Computed values

| Formula | Symmetry | System | Theory | Remark | Result |
|---|---|---|---|---|---|
| HfTi3Rh2 | P4mm | - | r²SCAN | - | permittivity at 633 nm (ε1) 3.6; permittivity at 633 nm (ε2) 33 |
| cubic Au1 Sn1 V6 | Pm-3 | - | r²SCAN | - | mean Bader basin volume (V) 12.6 Å³; mean Bader basin volume (Au) 23.3 Å³; mean Bader basin volume (Sn) 22.8 Å³ |
| triclinic Ge1 Se1 Te1 | P1 | - | r2SCAN+rVV10 shifted to the HSE06 gap | - | calculated onset above band gap 0.16 eV; direct absorption at 589 nm 15 per μm; efficiency of an ideal solar cell 0.5 μm thick by direct absorption 24.5 % |
| LaAg3S3 | R-3 | holes | HSE06+SOC | - | Seebeck coefficient at 300 K (doping 1e+18 per cm³) 634 μV/K; Seebeck coefficient at 300 K (doping 1e+19 per cm³) 437 μV/K; Seebeck coefficient at 300 K (doping 1e+20 per cm³) 252 μV/K; Seebeck coefficient at 300 K (doping 1e+21 per cm³) 98 μV/K |
| tetragonal Au3 Mg4 Zn1 | P4/mmm | - | r²SCAN | - | states at the Fermi level per eV per atom of its element (Au 5d) 0.045; states at the Fermi level per eV per atom of its element (Zn 3d) 0.004 |
| MgHfCu2 | Fm-3m | - | r²SCAN | - | plasma frequency 5.14 eV; rms Fermi velocity 6.22 ×10⁵ m/s; resistivity times mean free path 12.3 ×10⁻¹⁶ Ω m² |
| orthorhombic ordered Hg₀.₂₅Zn₀.₇₅Se | Pmn2₁ | - | r2SCAN+rVV10 and r2SCAN | - | largest longitudinal e 0.16 C/m²; largest longitudinal d 2.6 pC/N; largest shear d 5.8 pC/N; size of hydrostatic d 1.0 pC/N; largest longitudinal g 25.6 mV m/N; largest thickness coupling k2 0.2 % |
| YNiHfN3 | C2/m | - | r²SCAN | - | density 8.86 g/cm³; energy above competing phases 35 meV/atom; cohesive energy 6.28 eV/atom; states at Fermi level 0.08 per eV per atom |
| Sr3SiO5 | I4/mcm | - | r2SCAN+SOC | - | valence spin splitting 0.00 meV; valence spin splitting coefficient α 0.00 eV Å; conduction spin splitting 0.00 meV; conduction spin splitting coefficient α 0.00 eV Å |
| monoclinic Cu3 Rb1 S2 | C2/m | - | r²SCAN | - | energy above hull 39 meV/atom; cohesive energy 3.62 eV/atom; density 5.06 g/cm³ |
| tetragonal Fe1 O7 Sr3 Ti1 | I4mm | - | r2SCAN+U | metallic, and in good metals electrons carry most of the heat | bulk over shear modulus 1.71; longitudinal sound speed 7.06 km/s; transverse sound speed 4.05 km/s; mean sound speed 4.50 km/s; Debye temperature 574 K; minimum lattice thermal conductivity 1.5 W/(m K) |
| monoclinic Ba2 Cu2 In1 | C2/c | - | r²SCAN | - | states at the Fermi level per eV per atom of its element (Ba 5d) 0.69; states at the Fermi level per eV per atom of its element (Cu 3d) 0.092; states at the Fermi level per eV per atom of its element (In 5s) 0.037; states at the Fermi level per eV per atom of its element (In 5p) 1.13 |
| trigonal Cu3 Ir4 Pb2 | P-3m1 | - | HSE | - | formation energy 0.32 eV per atom |
| BaCl2·H2O | Pnma | K on Ba's site | r2SCAN with HSE06 band edges | further charges may be stable | unpaired electrons (charge 0) 1; unpaired electrons (charge -1) 0.00 |
| tetragonal Mg1 Se3 Zn2 | P-4m2 | - | r²SCAN | - | electron effective mass 0.16 electron masses |
| Cs3SbO3 | P213 | - | r2SCAN+rVV10 | - | electrons per atom (filled shells, O 2p) 5.2; band centre from the valence band top (filled shells, O 2p) -1.57 eV |